Calculated properties

GaP/Al0.875Ga0.125P on AlP(001)
functional: HSE06 + SOC
band offset CBM(Al0.875Ga0.125P) − CBM(GaP): -0.463 eV
band offset VBM(GaP) − VBM(Al0.875Ga0.125P): 0.553 eV
theoretical E_g(GaP): 2.149 eV
theoretical E_g(Al0.875Ga0.125P): 2.240 eV